Calculated properties

the study of a defect in DD-RSH-CAM (with r2SCAN's lattice and size correction) run on hafnium tin oxide Hf7SnO16 in P1, O-site vacancy finished: EC − ED (DD-RSH-CAM) = 2.79 eV, DD-RSH-CAM depth of the defect's deepest level from the nearer band edge = 2.79 eV